Cs₆Au₂ICl₃ [C2/m] was studied in r2SCAN+rVV10, where its Cs–Cl nearest-neighbor distance equals 3.41 Å, its Cs–Au nearest-neighbor distance equals 3.59 Å and its Cs–I nearest-neighbor distance equals 3.72 Å.
A neutral Ir vacancy in CrIr2Rh [I4/mmm] (32-atom cell) was studied in r²SCAN, where its average outward breathing displacement of the defect's nearest neighbours equals -0.020 Å and its maximum change in position of a host atom equals 0.056 Å.